Simulation summary

Q: What does PBEsol give for LiCuSi (space group Pnma)?
A: The unit cell volume (Z = 4) is 165.0 Å³.

Task: estimate the PBEsol result for GaBSb2 (space group P3m1).
Answer: unit cell volume (4 atoms) 91.47 Å³

Q: What does PBEsol give for EuIn2O4 (space group C2/m)?
A: The unit cell volume (14 atoms) is 214.5 Å³.

Q: What does r2SCAN give for RuIn2 (space group P4/mmm)?
A: The unit cell volume (3 atoms) is 63.17 Å³ and the volume per atom is 21.06 Å³.